DFT results

| Formula | Theory | Result |
|---|---|---|
| VH2 contact to c-BN(001) | DFT (r2SCAN) | interface energy 3.26 J/m² |
| V contact to InAs(100) | DFT (r2SCAN) | interface energy -0.124 J/m² |
| PdGa contact to ZnO(10-10) | DFT (r2SCAN) | interface energy 1.10 J/m² |
| TiNi3 contact to 6H-SiC(000-1) | DFT (r2SCAN) | interface energy 1.31 J/m² |
| ScRu contact to diamond(100) | DFT (r2SCAN) | interface energy 3.12 J/m² |
| Cu/Ta metal–metal heterointerface | DFT (r2SCAN) | interface energy 0.609 J/m²; work of separation 3.53 J/m² |
| LaSi contact to Si(110), with Ga segregation | DFT (r2SCAN) | interface energy 0.44 J/m² |
| Ru2Si contact to Si(111) | DFT (r2SCAN) | interface energy 0.329 J/m² |
| VPt3 contact to SiGe(110) | DFT (r2SCAN) | interface energy -0.26 J/m² |
| YRh5 contact to AlN(10-10) | DFT (r2SCAN) | interface energy 1.01 J/m² |
| CoSi on InAs(110) | DFT (r2SCAN) | interface energy 1.82 J/m² |
| Cd contact to CdZnTe2(001) | DFT (r2SCAN) | interface energy 0.44 J/m² |
| HfRh3 contact to N-terminated diamond(100) | DFT (r2SCAN) | interface energy 2.91 J/m² |
| TiPt3 contact to 3C-SiC(100) | DFT (r2SCAN) | interface energy 1.12 J/m² |
| ScIn3 on Si(110) | DFT (r2SCAN) | interface energy 0.67 J/m² |
| WC contact to Si(110) | DFT (r2SCAN) | interface energy 2.31 J/m² |